Calculated properties

Li2SnO3 (lithium metastannate) [Cmmm, orthorhombic], +2.4% strain along the [100] axis, no transverse cell relaxation
functional: DFT (LDA)
lowest optical phonon at the zone centre (negative if imaginary): 206.6 cm⁻¹

As2 Ba1 Li4 [R-3m, rhombohedral]
functional: DFT-PBEsol
lowest optical phonon at the zone centre (negative if imaginary): 77.38 cm⁻¹

Ga1 K2 O4 Y1 [P2/m, monoclinic]
functional: HISS+SOC
lowest optical phonon at the zone centre (negative if imaginary): -63.86 cm⁻¹

ordered Mg0.4Cd0.6Te [R3m, rhombohedral], (10-10) in-plane biaxial strain of -3%
functional: DFT-PBEsol
lowest optical phonon at the zone centre (negative if imaginary): 18.08 cm⁻¹

Heusler MnPd2In
functional: DFT-PBEsol
lowest optical phonon at the zone centre (negative if imaginary): 119.8 cm⁻¹

W3MoRu2 [Cmmm], on the lattice of Nb3MoRu2
functional: hybrid DFT (HSE06)
lowest optical phonon at the zone centre (negative if imaginary): -103.6 cm⁻¹

As1 Ge1 Ru2 Sr1 [I4mm, tetragonal], (001) in-plane biaxial strain of +1%
functional: DFT (r2SCAN)
lowest optical phonon at the zone centre (negative if imaginary): 114.2 cm⁻¹

Nb2MoIr [Fm-3m]
functional: PET-OMAD-S (machine-learned potential)
lowest optical phonon at the zone centre (negative if imaginary): 133.7 cm⁻¹